Calculated properties

formula; space group; method; volume of the conventional unit cell [Å³]; number of formula units Z
intermetallic La2ScHfPt2; Ibam, No. 72; r2SCAN meta-GGA; 604.1; 4